Computed values

1. As₂CaO₆ in P-31m, no. 162, temperature: 300: Boltzmann equation in r2SCAN BTE-calculated mean phonon thermal conductivity κ_ph at room temperature using the r²SCAN functional 17.12 W/m-K, smallest principal value of the lattice thermal conductivity tensor at room temperature from the Boltzmann transport equation with r²SCAN 7.82 W/m-K, ratio of maximum to minimum directional lattice thermal conductivity at room temperature from the Boltzmann transport equation with the r2SCAN functional 2.79, mean relative phonon linewidth at room temperature (BTE, r2SCAN) 0.85 %, relative coherence contribution to the lattice thermal conductivity at room temperature (BTE, r2SCAN) 1.91 %
2. GeRb₂S₃ in C2/m, no. 12, temperature: 300: Boltzmann equation in r2SCAN BTE-calculated mean phonon thermal conductivity κ_ph at room temperature using the r²SCAN functional 0.55 W/m-K, smallest principal value of the lattice thermal conductivity tensor at room temperature from the Boltzmann transport equation with r²SCAN 0.43 W/m-K, ratio of maximum to minimum directional lattice thermal conductivity at room temperature from the Boltzmann transport equation with the r2SCAN functional 1.51, mean relative phonon linewidth at room temperature (BTE, r2SCAN) 6.76 %, relative coherence contribution to the lattice thermal conductivity at room temperature (BTE, r2SCAN) 25.94 %